DFT results

Ta5Nb6Pd [Immm] | DFT (r2SCAN) | worst-axis ρ0λ: 9.84 ×10⁻¹⁶ Ω m²
Ba₃SrIr₂O₉ [P3̄m1] | DFT (r2SCAN) | worst-axis ρ0λ: 246 ×10⁻¹⁶ Ω m² | spin polarization of the current: -100 %
CoRh₂Pt [P4/mmm] | DFT (r2SCAN) | worst-axis ρ0λ: 6.87 ×10⁻¹⁶ Ω m² | spin polarization of the current: -3 %
Ba2La2Cu2Fe2O11 [P4mm] | r2SCAN+U | worst-axis ρ0λ: 731 ×10⁻¹⁶ Ω m² | spin polarization of the current: 100 %
Co₃Ni₂Ga₃ [Pm] | DFT (r2SCAN) | worst-axis ρ0λ: 14.0 ×10⁻¹⁶ Ω m² | spin polarization of the current: 79 %
Y₂MgGa [P4/mmm] | DFT (r2SCAN) | worst-axis ρ0λ: 25.8 ×10⁻¹⁶ Ω m²
TiGaSb [P4/nmm] | DFT (r2SCAN) | worst-axis ρ0λ: 24.4 ×10⁻¹⁶ Ω m² | spin polarization of the current: -8 %
ordered Mg₁.₅Zn₀.₅Ga [Cmmm] | DFT (r2SCAN) | worst-axis ρ0λ: 8.81 ×10⁻¹⁶ Ω m²
Y₂Mn₂Co₁₅ [R3̄m] | DFT (r2SCAN) | worst-axis ρ0λ: 18.5 ×10⁻¹⁶ Ω m² | spin polarization of the current: 84 %
Zr4CuGa [P4/mcc] | DFT (r2SCAN) | worst-axis ρ0λ: 21.3 ×10⁻¹⁶ Ω m² | spin polarization of the current: 8 %
Sc₄Nb₂In₃N₃ [C2/c] | DFT (r2SCAN) | worst-axis ρ0λ: 150 ×10⁻¹⁶ Ω m²
Ti₈C₃N₂ [C2/m] | DFT (r2SCAN) | worst-axis ρ0λ: 28.9 ×10⁻¹⁶ Ω m²
Sr₂RhPdBi₄ [Amm2] | r2SCAN+rVV10 | worst-axis ρ0λ: 68.3 ×10⁻¹⁶ Ω m²
LaMgPdZn₂ [Imm2] | DFT (r2SCAN) | worst-axis ρ0λ: 13.3 ×10⁻¹⁶ Ω m²
YRhGa₄ [Pmma] | DFT (r2SCAN) | worst-axis ρ0λ: 35.0 ×10⁻¹⁶ Ω m²
Y₄NiPt₃ [Pm] | DFT (r2SCAN) | worst-axis ρ0λ: 25.0 ×10⁻¹⁶ Ω m²
BaLaTe₄ [C2/m] | r2SCAN+rVV10 | worst-axis ρ0λ: 666 ×10⁻¹⁶ Ω m²
Ca₄AuInPb₂ [R3̄m] | DFT (r2SCAN) | worst-axis ρ0λ: 159 ×10⁻¹⁶ Ω m²
NbV₂MoTe₈ [Pmm2] | r2SCAN+rVV10 | worst-axis ρ0λ: 190 ×10⁻¹⁶ Ω m² | spin polarization of the current: 34 %
Fe₃Ni₂Pd₂ [Cmmm] | DFT (r2SCAN) | worst-axis ρ0λ: 18.6 ×10⁻¹⁶ Ω m² | spin polarization of the current: 52 %
BiPt₂Se₃ [P3̄m1] | r2SCAN+rVV10 | worst-axis ρ0λ: 18.4 ×10⁻¹⁶ Ω m²
Hf2TaNbC4 [P2/m] | DFT (r2SCAN) | worst-axis ρ0λ: 11.0 ×10⁻¹⁶ Ω m²
Y₂MgCu₃Ga₄ [P4̄m2] | DFT (r2SCAN) | worst-axis ρ0λ: 17.0 ×10⁻¹⁶ Ω m²
HfNi₆Ga₆ [Immm] | DFT (r2SCAN) | worst-axis ρ0λ: 23.0 ×10⁻¹⁶ Ω m² | spin polarization of the current: 0.0 %
Zr₃InS [C2/m] | DFT (r2SCAN) | worst-axis ρ0λ: 63.2 ×10⁻¹⁶ Ω m²
Zr₆IrN₄ [Cmcm] | DFT (r2SCAN) | worst-axis ρ0λ: 34.2 ×10⁻¹⁶ Ω m²
La4In3Ga [P4/mmm] | DFT (r2SCAN) | worst-axis ρ0λ: 51.4 ×10⁻¹⁶ Ω m²
Co₅Ir [Cmmm] | DFT (r2SCAN) | worst-axis ρ0λ: 7.93 ×10⁻¹⁶ Ω m² | spin polarization of the current: 20 %
NiIr2Pt [P4mm] | DFT (r2SCAN) | worst-axis ρ0λ: 11.5 ×10⁻¹⁶ Ω m²
Ce2PtP2O [C2/m] | DFT (r2SCAN) | worst-axis ρ0λ: 116 ×10⁻¹⁶ Ω m²
NbVCo₂ [P4/mmm] | DFT (r2SCAN) | worst-axis ρ0λ: 14.5 ×10⁻¹⁶ Ω m² | spin polarization of the current: 4 %
Ni₂RhPt₃ [Cmmm] | DFT (r2SCAN) | worst-axis ρ0λ: 8.06 ×10⁻¹⁶ Ω m² | spin polarization of the current: 13 %